Simulation summary

With r2SCAN meta-GGA, we obtain for Sr3Ga3Ge2NbO14 in P321 (at 300 K) a third-order force as a percentage of the second-order force for classical thermal displacements of 16, a percentage contribution of four-phonon processes to the scattering of heat-carrying phonons of 17 and a 100 × κ$_C$/(κ$_P$ + κ$_C$) of 29.